Simulation summary

formula  space group  method  mean energy of the longitudinal polar phonons [meV]
tetragonal AgInSiS4  I-4, no. 82  r²SCAN  28
monoclinic copper diphosphide (CuP2)  P21/c, no. 14  r²SCAN  25
rhombohedral AgBi2VO6  R3, no. 146  r²SCAN  52
rhombohedral RbNdS2  R-3m, no. 166  r2SCAN+rVV10 and r2SCAN  34
cubic MgTiRhAl  F-43m, no. 216  r²SCAN  30
tetragonal YCuOTe  P4/nmm, no. 129  r²SCAN  34
monoclinic Zn2Pt3O8  C2/m, no. 12  r²SCAN  46
rhombohedral Sr3MgPdO6  R-3c, no. 167  r²SCAN  54
orthorhombic CsPbCl3  Pnma  r2SCAN+rVV10 and r2SCAN  26
TlCuZrS3  Cmcm  r²SCAN  28